First-principles data

1. SnP3 [#166], +1.5% [0001] uniaxial strain: PBE min. optical phonon freq. at Γ (imag. as negative) 71.84 1/cm
2. CuTaW2 [P4mm]: PBE E_f 0.16 eV atom⁻¹
3. PNH3Br3 [#2]: r2SCAN+D4 density 2.98 g cm⁻³
4. RbY2SbO5 [#69]: r2SCAN magnetic moment 0.00 Bohr magnetons per atom
5. Cs4HF3 [#221]: PBEsol birefringence Δn (n_e − n_o) 0.000
6. Mg2Ta7H11 [#5]: r2SCAN magnetic moment 0.00 Bohr magnetons per atom
7. LiCd2 [#191], cell parameters taken from LiAg2: PBEsol min. optical phonon freq. at Γ (imag. as negative) -64.73 1/cm
8. high-temperature hexagonal CsCuCl3 [#194], at a pressure of 0.5 GPa: PBE magnetic moment 0.20 Bohr magnetons per atom